At the r2SCAN with HSE06 band edges level, Sb at the Ge position (Sb_Ge) in Ge₅Si₁₁ (space group P1, #1) (1a site (0.49, 0.43, 0.69), most favorable growth conditions for the defect) (remark: further charges may be stable) shows a midgap formation energy of 0.70 eV. At the r2SCAN+rVV10 with HSE06 band edges level, As at the S position (As_S) in Ge₂P₂S₆ (space group Pc, #7) (2a site (0.2, 0.07, 0.34), most favorable growth conditions for the defect) shows a midgap formation energy of 0.69 eV. At the r2SCAN with HSE06 band edges level, Er on In's site in In2Si2O7 (space group C2/m) (in the growth that favours it most) shows a midgap formation energy of 0.09 eV. At the r2SCAN with HSE06 band edges level, antisite Si on the Sn sublattice (Si_Sn) in SrSnSi₃O₉ (space group P6̄c2, #188) (at the chemical potential limit most favorable to the defect) shows a midgap formation energy of 1.02 eV.